Ca$_{3}$NdTbTe$_{3}$Se$_{2}$ [R3m], wavelength: 633, thickness: 10 / r2SCAN meta-GGA / minimum plasma energy over polarizations 1.09 eV / median-to-maximum ratio of the plasma frequencies along the three principal axes 1 / photon-energy span of the optically clear window above the lowest-lying plasmon mode 0.00 eV / reflectivity at 633 nm 14 % / quasi-static Q$_{LSPR}$ (−ε$_{1}$/ε$_{2}$) at 633 nm 0.00 / CIE 1976 lightness (L*) 39
NiAs-type ScTe, wavelength: 633, thickness: 10 / r2SCAN meta-GGA / minimum plasma energy over polarizations 2.66 eV / median-to-maximum ratio of the plasma frequencies along the three principal axes 0.68 / photon-energy span of the optically clear window above the lowest-lying plasmon mode 0.00 eV / reflectivity at 633 nm 25 % / quasi-static Q$_{LSPR}$ (−ε$_{1}$/ε$_{2}$) at 633 nm 0.00 / CIE 1976 lightness (L*) 53
TaSe$_{2}$ [P$\bar{6}$m2] / r2SCAN meta-GGA / minimum plasma energy over polarizations 0.48 eV / median-to-maximum ratio of the plasma frequencies along the three principal axes 1 / fraction of incident solar radiation absorbed by a flat surface 69 % / daylight transmittance at a film thickness of 10 nm 65 % / quasi-static Q$_{LSPR}$ (−ε$_{1}$/ε$_{2}$) at 633 nm 0.00 / reflectivity at 633 nm 24 %
Cu$_{4}$AlS$_{5}$ [I$\bar{4}$] / r2SCAN meta-GGA / minimum plasma energy over polarizations 2.87 eV / median-to-maximum ratio of the plasma frequencies along the three principal axes 1 / fraction of incident solar radiation absorbed by a flat surface 47 % / daylight transmittance at a film thickness of 10 nm 90 % / quasi-static Q$_{LSPR}$ (−ε$_{1}$/ε$_{2}$) at 633 nm 1.19 / reflectivity at 633 nm 50 %